Computed values

| Crystal | Space group | Theory | Result |
|---|---|---|---|
| V(CO3)2 | I-42d | r2SCAN+U | unit cell volume (72 atoms) 857.5 Å³; volume per atom 11.91 Å³ |
| Cd2ZnS2Se | I-4m2 | r²SCAN | unit cell volume (12 atoms) 292.6 Å³ |